crystal	symmetry	system	functional	result
MgZn2S3	Imm2, no. 44	Al_Zn center	r2SCAN with HSE06 band edges	trap level Et − Ev (+/0) 3.64 eV; trap depth Ec − Et (+/0) 0.05 eV
Sr2Bi2O2Se3	C2/m, no. 12	F_Se center, site 4i at 0.37 0 0.29	DFT-HSE06	trap level Et − Ev (+/-) 1.09 eV; trap depth Ec − Et (+/-) 0.60 eV